## CaFe8In4O24V2 (C2/m)
r2SCAN+U results
unit cell volume: 944.6 Å³
number of formula units Z: 2

## S4TaTl3 (I-43m)
r2SCAN+D4 results
unit cell volume (16 atoms): 466.1 Å³
volume per atom: 29.13 Å³

## Be4Ni2Zr3 (C2/m)
DFT (r2SCAN) results
unit cell volume (18 atoms): 246.6 Å³

## CsO8Sn4 (I4/m)
DFT (r2SCAN) results
conventional cell volume: 382.5 Å³
number of atoms in the cell: 26

## Ti2NbSb (P42/mmc)
DFT (r2SCAN) results
unit cell volume: 144.2 Å³
number of atoms in the cell: 8
volume per atom: 18.02 Å³

## copper(I) gallium oxide (CuGaO2) (R3m)
SevenNet-l3i5 (machine-learned potential) results
cell volume V (hexagonal axes): 148.7 Å³
number of formula units Z: 3

## Pt4Br7F9 (P2)
rev-vdW-DF2 results
volume of the conventional unit cell (20 atoms): 392.8 Å³

## KLaTe4 (P4/nbm)
LDA+U results
unit cell volume: 400.6 Å³
number of formula units Z: 2

## AlHfZr (P6_3/mmc)
TPSS results
volume of the unit cell (Z = 2): 119.6 Å³

## Li3Y5Te8 (R-3m)
r2SCAN+rVV10 results
unit-cell volume (hexagonal axes): 1359 Å³
number of formula units Z: 3

## boron antimonide (BSb) (R-3m)
DFT (PBEsol) results
volume of the conventional unit cell (hexagonal axes): 219.4 Å³
number of atoms in the cell: 12
volume per atom: 18.29 Å³

## Br6CdK2Sn (R3)
DFT (r2SCAN) results
unit-cell volume (hexagonal axes, Z = 3): 1036 Å³

## AcCl2F (P2_1/m)
optB86b-vdW results
conventional cell volume (8 atoms): 193.8 Å³

## Ba6IrAg2Au (P21/c)
DFT (r2SCAN) results
unit cell volume (20 atoms): 825.2 Å³

## ilmenite-type magnesium metagermanate
PET-MAD-S 1.6 (machine-learned potential) results
volume of the unit cell (hexagonal axes): 291.3 Å³
number of formula units Z: 6

## InGaS2 (P-6m2)
rev-vdW-DF2 results
cell volume V (8 atoms): 194.3 Å³

## FeLa2S6Ti (Fm-3m)
SevenNet-0 (machine-learned potential) results
cell volume (Z = 4): 768.3 Å³

## RbScHfO4 (C2/m)
hybrid DFT (HSE06) results
cell volume V: 424.2 Å³
number of atoms in the cell: 28

## IrSn (Pm-3m)
DFT (PBEsol) results
unit cell volume: 34.33 Å³
number of formula units Z: 1
volume per atom: 17.17 Å³

## BaMn2O3 (Immm)
DFT (r2SCAN) results
unit cell volume: 169.2 Å³
number of formula units Z: 2

## zinc-blende InAs (F-43m)
DFT (r2SCAN) results
unit cell volume (8 atoms): 228.0 Å³

## LiS2Y (R-3m)
DFT (LDA) results
cell volume V (hexagonal axes): 227.6 Å³
number of atoms in the cell: 12

## CoNi4Pd (Pm)
DFT (r2SCAN) results
volume of the unit cell (Z = 1): 68.59 Å³

## AgIn9Ni5 (P31m)
DFT (PBEsol) results
unit cell volume: 269.8 Å³
number of formula units Z: 1

## NaRhS2 (R-3m)
r2SCAN+D3(BJ)-ATM results
unit cell volume (hexagonal axes, 12 atoms): 208.3 Å³

## As2Ga6P3Sb (Pm)
DFT (PBEsol) results
cell volume V (12 atoms): 266.5 Å³

## iridium dinitride (IrN2) (P2_1/c)
r2SCAN+D3(BJ)-ATM results
conventional cell volume (Z = 4): 109.4 Å³

## Ag3CuIn (Pnma)
DFT (PBEsol) results
unit cell volume: 330.5 Å³
number of atoms in the cell: 20

## LaH3 (P63/mmc)
SevenNet-0 (machine-learned potential) results
volume of the unit cell: 96.02 Å³
number of atoms in the cell: 8
volume per atom: 12.00 Å³

## Ti2Sn (I4/mmm)
rev-vdW-DF2 results
cell volume V: 111.8 Å³
number of atoms in the cell: 6

## MnMo (Pm-3m)
DFT (r2SCAN) results
unit cell volume: 28.42 Å³
number of atoms in the cell: 2
volume per atom: 14.21 Å³

## Ag2PdY3 (P4/mmm)
DFT (PBEsol) results
volume of the unit cell: 133.4 Å³
number of atoms in the cell: 6
volume per atom: 22.23 Å³